We ran a learned potential, on a structure that the potential relaxed and DFT didn't on HfW8Bi (space group P4/nmm) and found that its V_MLIP (MLIP-relaxed geometry, not DFT-relaxed) is 17.90 Å³ per atom, its MLFF formation energy E_form of the MLFF-optimised structure without DFT re-optimisation is -0.012 eV/atom and its MLP-predicted formation energy with respect to competing phases for a structure relaxed by the MLP only, without DFT is 52 meV atom⁻¹.